formula, symmetry, case, functional, result
Ga3HfSc5, "P63/mcm, no. 193", -, r²SCAN, EFG Vzz (Hf) -12.3 ×10²¹ V/m²; electric field gradient asymmetry η at the hafnium nucleus 0.00; magnitude of the Hf quadrupole coupling constant 1004 MHz; highest Hf NQR frequency 215 MHz; EFG Vzz (Ga) 2.38 ×10²¹ V/m²; electric field gradient asymmetry η at the gallium nucleus 0.23
Mn3NbSiZr, "P-3m1, no. 164", -, r²SCAN, shear modulus μ 108 GPa; tensile modulus 249 GPa
GeLa8Pb5, "I-4, no. 82", -, r²SCAN, atomic volume 34 Å³ per atom
Hf6Mg3N14Na3Ta2, "R3, no. 146", -, GGA-PBEsol, E_form -1.4 eV atom⁻¹
CsGeO6I, P312, -, PBE0+SOC, min. optical phonon freq. at Γ (imag. as negative) 51.26 cm^-1
stannite Cu2CdGeSe4, I-42m, "(101) surface, ending in half a plane of Cd over Se, from the bulk band edges", HSE, VBM depth below vacuum 5.4 eV
Al5NaO12Ti2, "Pbam, no. 55", -, r²SCANh, magnetic moment 0.0 μ_B/atom
Ga2Pd2Sc, "Pmmn, no. 59", -, r²SCAN, plasma energy ħω_p 4.64 eV; root-mean-square Fermi velocity 5.19 ×10⁵ m/s; ρ0 × λ 12.4 ×10⁻¹⁶ Ω m²; lowest free-carrier plasma energy 3.71 eV; maximum plasma frequency 5.10 eV; best-axis ρλ 10.4 ×10⁻¹⁶ Ω m²